Simulation summary

Compound; Symmetry; Method; rms vibrational amplitude of titanium along a single axis at T = 298 K [angstrom]; rms vibrational amplitude of tin along a single axis at T = 298 K [angstrom]; rms vibrational amplitude of germanium along a single axis at T = 298 K [angstrom]; rms vibrational amplitude of oxygen along a single axis at T = 298 K [angstrom]
TiSnGeO6; P-31c; r2SCAN; 0.062; 0.054; 0.056; 0.066